Al₄P₃As (Amm2) by DFT-PBEsol → cell volume 336.8 Å³, number of atoms in the cell 16
holmium orthoaluminate (Pm-3m) by DFT-r2SCAN → volume of the unit cell (5 atoms) 49.35 Å³
NaLiTa₂O₆ (I4/mmm) by DFT-r2SCAN → cell volume 450.4 Å³, number of formula units Z 4
MnCoSn₄ (I422) by MACE-MPA-0 (machine-learned potential) → volume of the unit cell (12 atoms) 234.5 Å³